Calculated properties

Crystal  Symmetry  Case  Functional  Remark  Result
Fe2PtCu8  C2/m  -  r2SCAN meta-GGA  -  ΔHf 0.02 eV/atom
InGaTe3  Cc  (010) surface  r2SCAN+rVV10  -  γ_surf 0.41 J/m²
ZnMnTe2  #115  -  r2SCAN+rVV10  -  mean Bader effective charge QB of Zn 0.61 e; mean Bader effective charge QB of Mn 0.95 e; mean Bader effective charge QB of Te -0.78 e
In3Al  R-3m  -  r2SCAN meta-GGA  -  R(450 nm) 93 %; R(550 nm) 92 %; R(633 nm) 92 %; R(650 nm) 92 %
La8Ge5P  I-4  -  r2SCAN meta-GGA  -  plasma frequency 1.36 eV; square root of the mean-square Fermi velocity 1.51 ×10⁵ m/s; product of resistivity and mean free path 46.6 ×10⁻¹⁶ Ω m²; lowest Drude plasma frequency 1.14 eV; maximum plasma energy ħω_p 1.45 eV; ρ0λ along the best axis 40.9 ×10⁻¹⁶ Ω m²
AlGeP(10-11)  #156  top layer a half-occupied layer of P, then Al and, on the other side, top layer a half-occupied layer of P, then Ge  r2SCAN meta-GGA  -  γ_avg 1.37 J/m²; mean direction-averaged surface stress (tensile positive) 1.1 N/m
Mg2GaGe  P21/m  -  r2SCAN meta-GGA  -  plasma frequency 4.91 eV; square root of the mean-square Fermi velocity 9.85 ×10⁵ m/s; product of resistivity and mean free path 20.9 ×10⁻¹⁶ Ω m²; lowest Drude plasma frequency 3.84 eV; maximum plasma energy ħω_p 5.86 eV; ρ0λ along the best axis 15.7 ×10⁻¹⁶ Ω m²
cotunnite-type CaF2  -  sodium-for-calcium substitution (Na_{Ca})  HSE06 hybrid DFT  further charges may be stable  ε(0/-1) − Ev 1.17 eV; Ec − ε(0/-1) 8.85 eV